First-principles data

Crystal	Symmetry	Theory	Remark	Result
CrFe5In2	I4/mmm	r2SCAN	doubtful	unit cell volume 232.5 Å³; number of formula units Z 2; volume per atom 14.53 Å³
NbSi2N4	R3m	r2SCAN	-	unit cell volume (hexagonal axes, 21 atoms) 230.4 Å³